[r2SCAN] Tl3Y2CrS6 (C2/m, monoclinic): E_above_hull = 51 meV per atom, cohesive energy E_c = 4.37 eV per atom, density = 5.88 g/cm3, ΔE_f with SOC = -1.353 eV per atom
[r2SCAN+rVV10] Ba3Ag2Te4 (C2/m, monoclinic): E_above_hull = 32 meV per atom, cohesive energy E_c = 3.98 eV per atom, density = 6.09 g/cm3, ΔE_f with SOC = -1.410 eV per atom
[r2SCAN+rVV10] K2CeScSe4 (P2/m, monoclinic): E_above_hull = 30 meV per atom, cohesive energy E_c = 4.58 eV per atom, density = 4.22 g/cm3
[r2SCAN+rVV10] BaMgS2 (Pmmn, orthorhombic): E_above_hull = 18 meV per atom, cohesive energy E_c = 4.60 eV per atom, density = 3.72 g/cm3
[r2SCAN] Cm3Si2S8I (C2/c, monoclinic): E_above_hull = 0.0 meV per atom, cohesive energy E_c = 4.84 eV per atom, density = 5.96 g/cm3, net magnetisation = 7 μB per formula unit, ΔE_f with SOC = -1.565 eV per atom
[r2SCAN] HgCdZnF6 (P-31c): E_above_hull = 53 meV per atom, cohesive energy E_c = 3.10 eV per atom, density = 6.51 g/cm3, ΔE_f with SOC = -2.172 eV per atom
[r2SCAN] K3Tl2InO6 (C2/m): E_above_hull = 2 meV per atom, cohesive energy E_c = 3.57 eV per atom, density = 6.67 g/cm3, ΔE_f with SOC = -1.375 eV per atom
[r2SCAN] Ce(IO3)2F2 (Pna21, orthorhombic): E_above_hull = 0.0 meV per atom, cohesive energy E_c = 3.89 eV per atom, density = 5.24 g/cm3, ΔE_f with SOC = -1.581 eV per atom
[r2SCAN+rVV10] CaAgTaS4 (Cmcm, orthorhombic): E_above_hull = 78 meV per atom, cohesive energy E_c = 4.93 eV per atom, density = 4.37 g/cm3, ΔE_f with SOC = -1.212 eV per atom
[r2SCAN+U] Sr2ScNpO6 (P21/c, monoclinic): E_above_hull = 0.0 meV per atom, density = 6.45 g/cm3
[r2SCAN+U] Sr(VO)2(AsO4)2 (P212121, orthorhombic): E_above_hull = 0.0 meV per atom, density = 4.23 g/cm3
[r2SCAN+U] PbFe3(CO3)4 (C2, monoclinic): E_above_hull = 25 meV per atom, density = 4.61 g/cm3, ΔE_f with SOC = -1.560 eV per atom
[r2SCAN+rVV10] C26H10F8 (P-1, triclinic): E_above_hull = 293 meV per atom, cohesive energy E_c = 5.58 eV per atom, density = 1.74 g/cm3
[r2SCAN+rVV10] Ag2GeTeS2 (Imm2): E_above_hull = 37 meV per atom, cohesive energy E_c = 3.38 eV per atom, density = 5.35 g/cm3, ΔE_f with SOC = -0.201 eV per atom
[r2SCAN] Ac2H2TeSe (P-3m1): E_above_hull = 3 meV per atom, cohesive energy E_c = 4.38 eV per atom, density = 7.69 g/cm3, ΔE_f with SOC = -1.618 eV per atom
[r2SCAN] K2TlF5 (Pnma, orthorhombic): E_above_hull = 0.0 meV per atom, cohesive energy E_c = 3.62 eV per atom, density = 4.98 g/cm3, ΔE_f with SOC = -2.580 eV per atom
[r2SCAN+rVV10] C9H8N3O5SV (P21/m, monoclinic): E_above_hull = 257 meV per atom, cohesive energy E_c = 5.09 eV per atom, density = 1.93 g/cm3
[r2SCAN] YCu3Te3 (Pnnm, orthorhombic): E_above_hull = 15 meV per atom, cohesive energy E_c = 3.87 eV per atom, density = 6.52 g/cm3, ΔE_f with SOC = -0.630 eV per atom; vs expt.: YCu3Te3 (trigonal, P-3): density = 6.4 g/cm³ (directly measured, not X-ray)
[r2SCAN+rVV10] Tl2HfSnTe4 (P2/m, monoclinic): E_above_hull = 6 meV per atom, cohesive energy E_c = 3.68 eV per atom, density = 7.77 g/cm3, ΔE_f with SOC = -0.530 eV per atom
[r2SCAN] NaCl-type PrN (remark: 4f levels left out): E_above_hull = 0.0 meV per atom, density = 7.25 g/cm3; vs expt.: density = 7.467 g/cm³ (NaCl type)
[r2SCAN] CsH2PO3 (P21/c): E_above_hull = 8 meV per atom, cohesive energy E_c = 4.22 eV per atom, density = 3.14 g/cm3
[r2SCAN+U] BaCuPd2F8 (P-1, triclinic): E_above_hull = 65 meV per atom, density = 5.25 g/cm3
[r2SCAN+U] RbNaNpF6 (P-31c, trigonal): E_above_hull = 60 meV per atom, density = 4.15 g/cm3
[r2SCAN+rVV10] CuSiF6·4H2O (P21/c, monoclinic): E_above_hull = 0.0 meV per atom, cohesive energy E_c = 4.06 eV per atom, density = 2.75 g/cm3; vs expt.: density = 2.56 g/cm³
[r2SCAN] Ag2Mn2GeS6 (C2/m): E_above_hull = 61 meV per atom, cohesive energy E_c = 3.60 eV per atom, density = 4.57 g/cm3
[r2SCAN] Y9Mg4Pt (P63/mmc, hexagonal): E_above_hull = 0.0 meV per atom, cohesive energy E_c = 3.83 eV per atom, density = 4.48 g/cm3, ΔE_f with SOC = -0.289 eV per atom
[r2SCAN] Y4Sc2C3S3 (C2/c): E_above_hull = 51 meV per atom, cohesive energy E_c = 6.18 eV per atom, density = 4.45 g/cm3
[r2SCAN+rVV10] Ba2SrB2S6 (C2/m, monoclinic): E_above_hull = 43 meV per atom, cohesive energy E_c = 5.03 eV per atom, density = 3.50 g/cm3
[r2SCAN] Bi2HgPdO6 (R3): E_above_hull = 83 meV per atom, cohesive energy E_c = 3.43 eV per atom, density = 9.62 g/cm3, ΔE_f with SOC = -0.721 eV per atom
[r2SCAN+U+rVV10] Rb2VCl4 (I4/mmm, tetragonal): E_above_hull = 9 meV per atom, density = 3.08 g/cm3
[r2SCAN+rVV10] C24H16Cl4Hg2N6 (P-1, triclinic): E_above_hull = 281 meV per atom, cohesive energy E_c = 5.01 eV per atom, density = 2.57 g/cm3, ΔE_f with SOC = -0.046 eV per atom
[r2SCAN+rVV10] C7H6INO4S (P21/c): E_above_hull = 281 meV per atom, cohesive energy E_c = 4.78 eV per atom, density = 2.30 g/cm3, ΔE_f with SOC = -0.340 eV per atom